Simulation summary

[an independent-particle absorption spectrum (r2SCAN+rVV10, shifted to HSE06's gap)] BaSnTeS (P4/nmm): birefringence at 589 nm = 1.304, theoretical height of the onset of absorption above the band gap = 0.00 eV
[an independent-particle absorption spectrum (r2SCAN, shifted to HSE06's gap)] B4P4N4Se3 (C2/m): birefringence at 589 nm = 0.099, refractive index at 589 nm = 2.19, theoretical height of the onset of absorption above the band gap = 0.27 eV